C2GeLa2Mn4Si in Amm2, No. 38, j: 0.73, double counting: fixed, bands: r2scan, kelvin: 600 by r2SCAN+DMFT at 600 K with J = 0.73 eV and a fixed double counting, paramagnetic => gap in the paramagnetic DMFT spectral function 0.0 eV, maximum persistent local magnetic moment along one axis in the paramagnetic state (DMFT) 1.75 μ_B
Y6Cu2Zn in Immm by r2SCAN => orbital-resolved DOS at EF for Y 4d (eV⁻¹ per Y atom) 0.91, orbital-resolved DOS at EF for Cu 3d (eV⁻¹ per Cu atom) 0.097, orbital-resolved DOS at EF for Zn 3d (eV⁻¹ per Zn atom) 0.015